DFT results

compound & symmetry & system & theory & remark & ω_max(Γ) [1/cm] \\
\hline
molybdenum phosphide (MoP2) & C2/m, #12 & +3% biaxial strain in the (001) plane & PET-OMat-S (machine-learned potential) & without LO-TO splitting & 429 \\